Calculations on Pd6AlSe2 (I4mm) with r²SCAN yield a SC gap of 0.11 meV, a superconducting London penetration depth of 83 nm, a coherence length in the superconducting state of 470 nm, an electronic specific heat coefficient γ including electron-phonon enhancement of 13 mJ/(K² mol of formula units), a total density of states at EF (spin up + spin down) of 0.42 per eV per atom and a ħω_p of 2.9 eV.